Crystal	Space group	Theory	Remark	Result
Ag24CoSn7	Imm2	DFT-r2SCAN	the magnetic order is undecided	magnetic moment 2.21 μB per formula unit
NiScZr	Fmmm	DFT-PBE	-	net magnetic moment per formula unit 0.00 μB
BiNiO5Sr2	Ima2	PBE+U	-	magnetic moment 0.00 μB per formula unit
Rb3CrO(CO3)2	Cmmm	PBE+U	-	magnetic moment 0.00 μB/formula unit